First-principles data

Cu2CaPbSe4 (space group P4/mmm) by MACE-MPA-0 (machine-learned potential) -> unit-cell volume (8 atoms) 192.1 Å³